Simulation summary

Calculations on monoclinic Co4 Mn1 Pd1 [P2/m] with DFT (PBEsol) yield a bulk modulus of 193 GPa.

With r2SCAN on a learned potential's paths, we obtain for O migration by the vacancy mechanism in La3YO6 [Ia-3] (charge: -2, path: the easiest) a migration barrier of 0.75 eV.

Calculations on holes in rhombohedral Cr2 O8 Pb1 Tl2 [R-3m] with r2SCAN + SOC yield a highest power factor over relaxation time (300 K) of 22 ×10¹⁰ W/(m K² s), a highest power factor over relaxation time (600 K) of 31 ×10¹⁰ W/(m K² s) and a highest power factor over relaxation time (900 K) of 36 ×10¹⁰ W/(m K² s).

Calculations on tetragonal Ga3 Ge1 Pt4 Y2 [P-4m2] with r2SCAN meta-GGA yield an interband ε2 (3 eV) of 9.1 and an interband ε2 (5 eV) of 7.8.

Calculations on Fe2OsCl8 [P1] with r2SCAN+U+rVV10 shifted to the HSE06 gap yield a refractive index at 589 nm (at 16° from a) of 1.85, a refractive index at 589 nm (at 14° from b) of 2.07 and a refractive index at 589 nm (nearly perpendicular to the ab plane) of 2.18.

Calculations on trigonal Cd2 Mg1 Se3 [P3m1] with DFT (PBEsol) yield a hole mass (harmonic mean over directions) of 0.245 m_e.

Calculations on orthorhombic In4 Sc3 Y2 [Pnma] with r2SCAN meta-GGA yield a mean Bader basin volume (Y) of 18.7 Å³, a mean Bader basin volume (Sc) of 13.6 Å³ and a mean Bader basin volume (In) of 37.9 Å³.

With r2SCAN + SOC, we obtain for cubic Co1 Ga1 Ni1 Sc1 [F-43m] an orbital moments (spins along c, Co) of 0.048 μB, an orbital moments (spins along c, Ni) of 0.018 μB, an orbital moments (spins along a, Co) of 0.050 μB and an orbital moments (spins along a, Ni) of 0.008 μB.

With HSE06 hybrid DFT, we obtain for hexagonal S1 Se1 Tl1 Y1 [P6₃mc] a calculated band gap of 1.9 eV.

Calculations on orthorhombic Cd2 Mg2 S3 Se1 [Pmm2] with DFT-LDA yield a calculated smallest direct gap of 1.561 eV.

Calculations on HfMnAu6 [C2/m] with HSEsol yield a net magnetic moment of 0.6 μB per atom.

With DFT-LDA, we obtain for tetragonal ordered Mg₀.₅Zn₀.₅Te [P-4m2] (+2.4% uniaxial deformation along [001], cell otherwise fixed) an energy relative to the unstrained cell of 3.346 meV/atom and a uniaxial stress, positive in tension of 1.487 GPa.

With r2SCAN + SOC, we obtain for trigonal F6 K2 Sn1 [P-3m1] a valence spin splitting of 0.00 meV, a valence spin splitting coefficient α of 0.00 eV Å, a conduction spin splitting of 0.00 meV and a conduction spin splitting coefficient α of 0.00 eV Å.

Calculations on orthorhombic B3 Ca1 H1 O6 [Pna2₁] with r2SCAN meta-GGA yield a net magnetic moment of 0.0 μB per atom.

Calculations on monoclinic As4 Hg3 O8 [P2₁/c] (gap: own, wavelength: 193, period: 100, width: 30, height: 150) with r2SCAN+rVV10, with independent particles yield a film's refractive index n at 193 nm of 1.92 and a film's extinction coefficient k at 193 nm of 1.10.

With r2SCAN+rVV10, we obtain for B1 PbS a mean phonon frequency (Pb) of 60 cm-1 and a mean phonon frequency (S) of 165 cm-1.